DFT results

Compound	Symmetry	Method	Remark	Total magnetic moment [μB/formula unit]
tetragonal PrMg2Rh2Zn2	P42/mnm	r2SCAN	4f moments left out	0.00
tetragonal Co2FeCd	P4/mmm	PBE	another spin order may be lower	5.39
trigonal BaFe4O7	P-31c	r2SCAN+U	-	0.00
cubic Ti3WC4	Pm-3m	r2SCAN	-	0.00